r2SCAN+rVV10 with HSE06 band edges gives Vac_Zr in ordered Hf0.75Zr0.25S2 [R-3m, #166] a (2+/0) CTL above the VBM of 0.51 eV, a (2+/0) CTL below the CBM of 1.20 eV, a (0/2−) CTL above the VBM of 1.06 eV, a (0/2−) CTL below the CBM of 0.64 eV, a (2−/4−) CTL above the VBM of 1.36 eV and a (2−/4−) CTL below the CBM of 0.34 eV. r2SCAN with HSE06 band edges gives O_i in In2Si2O7 [C2/m, #12] a (+/0) CTL above the VBM of 1.54 eV, a (+/0) CTL below the CBM of 3.17 eV, a (0/2−) CTL above the VBM of 2.78 eV and a (0/2−) CTL below the CBM of 1.93 eV. HSE predicts that O_i in PdSeO4 [C2/c, #15] (remark: further charges may be stable) has a (0/−) CTL above the VBM of 0.96 eV and a (0/−) CTL below the CBM of 2.35 eV. HSE predicts that N_S in PdGeSeS2 [C2/m, #12] (Wyckoff position 4i (0.13, 0, 0.96)) has a (0/−) CTL above the VBM of 0.78 eV and a (0/−) CTL below the CBM of 1.26 eV. r2SCAN with HSE06 band edges gives F_S in YPS4 [I4_1/acd, #142] (Wyckoff position 32g (0.09, 0.11, 0.0)) a (+/−) CTL above the VBM of 1.74 eV and a (+/−) CTL below the CBM of 1.46 eV. HSE gives O_P in Sr2ZnSbP [P2_1/m, #11] a (+/0) CTL above the VBM of 0.75 eV, a (+/0) CTL below the CBM of 0.25 eV, a (0/−) CTL above the VBM of 0.90 eV and a (0/−) CTL below the CBM of 0.10 eV. HSE gives Al_Ti in Pb5ZrTi4O15 [Cmm2, #35] (Wyckoff position 4e at (0, 0.1, 0.45)) (remark: further charges may be stable) a (+/−) CTL above the VBM of 0.18 eV and a (+/−) CTL below the CBM of 3.03 eV. HSE predicts that Al_Zn in ordered Mg0.5Zn0.5Se [Pmn2_1, #31] has a (+/0) CTL above the VBM of 2.94 eV and a (+/0) CTL below the CBM of 0.04 eV. PBE0 predicts that a S_O-Vac_O pair in B4 ZnO has a (2+/0) CTL above the VBM of 2.01 eV. r2SCAN with HSE06 band edges gives Ge_Ga in RuGa2 [Fddd, #70] a (+/0) CTL above the VBM of 0.58 eV and a (+/0) CTL below the CBM of 0.01 eV. HSE predicts that H_O in monoclinic HfO2 (Wyckoff position 4e at (0.43, 0.17, 0.66)) has a (+/0) CTL above the VBM of 5.25 eV, a (+/0) CTL below the CBM of 0.47 eV, a (0/−) CTL above the VBM of 5.41 eV and a (0/−) CTL below the CBM of 0.31 eV. r2SCAN+rVV10 with HSE06 band edges gives S_Ga in YGaS3 [Ama2, #40] (remark: further charges may be stable) a (−/2−) CTL above the VBM of 2.30 eV and a (−/2−) CTL below the CBM of 0.55 eV.